Simulation summary

rhombohedral BaTiO3 (space group R3m) by DFT-PBE → volume of the conventional unit cell (hexagonal axes) 200.5 Å³, number of formula units Z 3